## HgZnSe2 [Pna21], temperature: 600, bands: hse06, carriers: electrons, doping: 19
strained cells' stresses (r2SCAN) results
longitudinal modulus, as AMSET was given it: 84 GPa